Computed values

PtGeS (Pca21), holes; HSE06 + SOC; Seebeck coefficient at 300 K and a carrier concentration of 1e+18 cm⁻³ 531 uV/K; Seebeck coefficient at 300 K and a carrier concentration of 1e+19 cm⁻³ 338 uV/K; Seebeck coefficient at 300 K and a carrier concentration of 1e+20 cm⁻³ 174 uV/K; Seebeck coefficient at 300 K and a carrier concentration of 1e+21 cm⁻³ 63 uV/K
Sr3NiO5 (C2/m); r2SCAN+U; volume per atom 13.8 Å³ per atom